Simulation summary

Task: estimate the HSE06 + SOC result for the AlAsSb (Sb content 62.5%)–GaAsSb (Sb content 50%) heterointerface on InP(001).
Answer: conduction band offset ΔE_c (positive if lower in the first layer) -0.383 eV, valence band offset ΔE_v (positive if lower in the second layer) -0.289 eV, calculated bandgap of the first layer 1.414 eV and calculated bandgap of the second layer 0.741 eV

Q: What does r²SCAN give for lithium lanthanum iridium hydride (Li2LaIrH8) (#147)?
A: The splitting of the top two valence bands is 0.60 eV.

Task: estimate the PET-OMat-S (machine-learned potential) result for Na2ZnSnSTe3 (#8).
Answer: wavenumber of the lowest-lying optical phonon at the Brillouin zone centre (negative if imaginary) 42.02 cm^-1

Q: What does r2SCAN with HSE06 band edges give for a P substitutional on O (P_O) in ordered Hf0.5Zr0.5O2 (#4) (Wyckoff site 2a, x = 0.43, y = 0.14, z = 0.37) (remark: further charges may be stable)?
A: The PL FWHM (300 K, hole capture, initial charge -1) is 0.59 eV.

Q: What does r²SCAN give for sodium copper titanium sulfide (Na3CuTi3S8) (#166)?
A: The ⟨q_Bader⟩(Na) is 0.86 e, the ⟨q_Bader⟩(Cu) is 0.74 e, the ⟨q_Bader⟩(Ti) is 1.85 e and the ⟨q_Bader⟩(S) is -1.11 e.

Task: estimate the r²SCAN result for PdCu4Zn4 intermetallic (#139).
Answer: number of 4d electrons per palladium atom in filled states 9.6, occupied Pd 4d band center relative to the Fermi level -3.46 eV, number of 3d electrons per copper atom in filled states 9.8, occupied Cu 3d band center relative to the Fermi level -3.19 eV, number of 3d electrons per zinc atom in filled states 10 and occupied Zn 3d band center relative to the Fermi level -7.78 eV

Q: What does r2SCAN + SOC give for negative charge carriers (e⁻) in Cu2HgSiSe2S2 (#5) (remark: The undoped crystal's own electrons and holes change the coefficient by 10 μV/K or more up to 10¹⁸ per cm³ at 600 K and up to 10¹⁹ at 900 K, and the second set's often at heavier doping and lower temperature too. Those values hang on the gap, and on giving electrons and holes the same relaxation time. r2SCAN usually makes a gap too narrow. HSE06 gives these bands a gap of 1.19 eV)?
A: The maximum power factor divided by relaxation time at 300 K with a Seebeck coefficient magnitude of at least 100 μV/K is 1.3 ×10¹⁰ W/(m K² s) and the maximum power factor divided by relaxation time at 600 K with a Seebeck coefficient magnitude of at least 100 μV/K is 5.3 ×10¹⁰ W/(m K² s).

Task: estimate the r²SCAN result for Ti6MnSb2 (P-62m).
Answer: heat of formation -0.38 eV/atom

Task: estimate the r²SCAN result for RuPb2 (I4/mcm) (on the lattice of RuSn2).
Answer: avg. NN distance r_NN 2.787 angstrom and Pb-site bond length averaged over the 15 nearest neighbours 3.228 angstrom

Q: What does MS0 give for a Sb substitutional on Te (Sb_Te) in Ti3S5Te (#156) (site fraction 1/4)?
A: The N(E) within ~0.4 eV of E_F is 0.318 states/eV per atom.

Q: What does r2SCAN+rVV10 give for non-crystalline Si10B20N30H40 (2.261 g/cm3) (remark: a learned potential made the glass; this method failed its lab check; its conductivities tend to be low)?
A: The Allen–Feldman thermal conductivity κ_AF at T = 600 K is 1.32 W m⁻¹ K⁻¹.

Task: estimate the the study of adsorption in HSE06+D4 (starting from r2SCAN's structures) result for a (112) slab of SrCrHO2 (#123).
Answer: ΔE_ads(CO) at the HSE06-D4 level -0.09 eV

Q: What does r²SCAN give for potassium barium niobium oxide (K2BaNb2O7) (#139)?
A: The E above hull is 0.0 meV atom⁻¹, the cohesive energy (E_coh) is 5.92 eV/atom and the volumetric mass density is 4.81 g/cc.

Task: estimate the r2SCAN+U result for Cr2SnV3(PO4)6 (P1).
Answer: volumetric mass density 3.57 g/cc

Q: What does r2SCAN+rVV10 give for erbium silver telluride (ErAgTe2) (#113)?
A: The lattice thermal conductivity κ_a at 300 K from r2SCAN BTE calculations is 1.26 W m⁻¹ K⁻¹, the phonon thermal conductivity along b at 300 K from r²SCAN Boltzmann transport calculations is 1.26 W m⁻¹ K⁻¹, the c-axis phonon thermal conductivity κ_ph at T = 300 K (Boltzmann transport equation, r²SCAN meta-GGA) is 1.20 W m⁻¹ K⁻¹, the Λ_50 at 300 K (phonon BTE, r2SCAN) is 32.6 nm, the direction-averaged phonon thermal conductivity of the isotopically pure crystal at 300 K from the Boltzmann transport equation with r2SCAN is 1.24 W m⁻¹ K⁻¹ and the proportion of heat-carrying phonon scattering due to four-phonon interactions in an r2SCAN BTE calculation at 300 K is 12.0 %.

Task: estimate the r2SCAN with HSE06 band edges result for a Ta substitutional on U (Ta_U) in UO2Cl2 (uranyl chloride) (#62) (remark: further charges may be stable).
Answer: emission FWHM at 300 K for electron capture in charge state 0 0.59 eV

Q: What does r²SCAN give for ZrO(SeO4) (C2/c) (remark: without LO-TO splitting)?
A: The highest phonon wavenumber at q = 0 (without LO–TO splitting) is 973 cm^-1.

Q: What does r2SCAN+rVV10 give for Zr2TiAs4 (R-3m) (no spin)?
A: The volumetric mass density is 6.01 g/cc, the cohesive energy (E_coh) is 5.03 eV/atom and the DOS at the Fermi level is 0.235 per eV per atom.

Task: estimate the r2SCAN+rVV10 result for barium iridium bromide (Ba4IrBr4) (#12).
Answer: N(E_F) 0.37 per eV per atom

Q: What does r²SCAN give for Ti3VIr6 intermetallic (#11)?
A: The number of 3d electrons per titanium atom in filled states is 2.8, the occupied Ti 3d band center relative to the Fermi level is -2.67 eV, the number of 3d electrons per vanadium atom in filled states is 3.8, the occupied V 3d band center relative to the Fermi level is -2.41 eV, the number of 5d electrons per iridium atom in filled states is 7.9 and the occupied Ir 5d band center relative to the Fermi level is -3.50 eV.

Q: What does r2SCAN+rVV10 shifted to the HSE06 gap give for KTlSe3 (Cmc21)?
A: The n_∞ is 3.01, the ion-clamped dielectric constant is 9.05, the index of refraction n for 589 nm light is 3.45, the long-wavelength Δn is 0.703, the Δn(589 nm) is 1.070 and the energy at which direct absorption first reaches 1 per micrometre is 1.06 eV.

Q: What does r2SCAN+U give for barium cobalt tungsten oxide (BaCoWO6) (#5)?
A: The number of 2p electrons per oxygen atom in filled states is 4.9 and the occupied O 2p band centre relative to the VBM is -2.39 eV.

Task: estimate the r2SCAN+rVV10 result for a film of hexagonal Hf(10-11) on SiC(110) (F-43m).
Answer: shortest film–substrate distance 2.16 angstrom and interface dipole -1.27 eV

Task: estimate the r²SCAN result for Pd4Zn3In intermetallic (#166).
Answer: number of 5p electrons per indium atom in filled states 2.5 and occupied In 5p band center relative to the Fermi level -3.68 eV

Q: What does perturbation theory (r2SCAN) give for Mg3BN3 (magnesium boron nitride) (#194)?
A: The high-frequency dielectric constant used as input to AMSET is 3.8.

Q: What does HSE12s give for TiCoPtAl intermetallic (#119) (remark: doubtful: the average over energy may be far from the value at the Fermi level itself, and can even change the other way)?
A: The N(E) within ~0.4 eV of E_F is 0.107 states/eV per atom.

Task: estimate the r²SCAN result for CrNiRh2 (I4/mmm).
Answer: 450 nm reflectance 64 %, 550 nm reflectance 65 %, 633 nm reflectance 69 % and 650 nm reflectance 70 %

Task: estimate the r²SCAN result for NdMo2SbO9 (#15).
Answer: bulk elastic modulus 47 GPa

Task: estimate the r²SCAN result for Hf3AlN (Cmcm).
Answer: unscreened free-electron (Drude) plasma energy 3.96 eV, lowest bare plasma energy over all polarisations 1.87 eV, solar absorptance α_s (opaque) 48 %, visible light transmittance of a 10 nm film 26 % and mean interband ε″ (800–2500 nm) 20

Task: estimate the r²SCAN result for vanadium chromium boride (VCr2B4) (#71) (spin-unpolarized).
Answer: volumetric mass density 5.87 g/cc, cohesive energy (E_coh) 5.77 eV/atom and DOS at the Fermi level 0.568 per eV per atom

Q: What does r2SCAN+rVV10 give for a film of orthorhombic CaSO4(100) on rhombohedral CdCN2(11-20)?
A: The work of separation (WoS) is 0.45 J m⁻², the shortest film–substrate distance is 2.29 angstrom and the interface dipole is 0.71 eV.

Task: estimate the r2SCAN and r2SCAN+rVV10 result for Ge4Te3Se (R3m).
Answer: static ε_r 92.5